According to r2SCAN meta-GGA, CdHfO<sub>3</sub> (cadmium hafnate) (space group No. 161) has a net moment per formula unit of 0.00 μB. According to r2SCAN+U, CrSbO4 (space group I41md) has a net moment per formula unit of 0.00 μB. According to rev-vdW-DF2, TlSO3F (space group P-1, #2) has a net moment per formula unit of 0.00 μB. At the r2SCAN meta-GGA level, RbFeO<sub>6</sub>I (space group No. 149) shows a net moment per formula unit of 2.00 μB. According to GGA-PBEsol, TiCo<sub>2</sub>Pt (space group No. 123) has a net moment per formula unit of 1.60 μB. At the r2SCAN meta-GGA level, Hf2Si (space group I4/mcm) shows a net moment per formula unit of 0.00 μB. At the vdW-DF2 level, YbB6 (space group Pm-3m) shows a net moment per formula unit of 0.00 μB. At the LDA (VWN) level, Co<sub>3</sub>Te<sub>4</sub> (space group No. 227) shows a net moment per formula unit of 0.00 μB. At the revPBE level, HfVN<sub>2</sub> (space group No. 44) (remark: another spin order may be lower) shows a net moment per formula unit of 0.89 μB. According to r2SCAN+rVV10, Cs<sub>2</sub>Te<sub>2</sub> (space group No. 65) has a net moment per formula unit of 0.00 μB. According to r2SCAN meta-GGA, Ba2BC3N3 (space group P-1) has a net moment per formula unit of 0.00 μB. At the r2SCAN+rVV10 level, Cs<sub>2</sub>GeCl<sub>6</sub> (caesium hexachlorogermanate) (space group No. 225) shows a net moment per formula unit of 0.00 μB. According to r2SCAN meta-GGA, Si2ON2 (space group Cmc21) has a net moment per formula unit of 0.00 μB. At the r2SCAN meta-GGA level, NiPt<sub>2</sub>Te<sub>2</sub> (space group No. 166) shows a net moment per formula unit of 0.00 μB. At the r2SCAN meta-GGA level, ScFe<sub>6</sub>Ge<sub>4</sub> (space group No. 166) shows a net moment per formula unit of 0.00 μB. According to r2SCAN meta-GGA, Mg<sub>2</sub>NbGa<sub>2</sub>B<sub>4</sub> (space group No. 164) has a net moment per formula unit of 0.00 μB.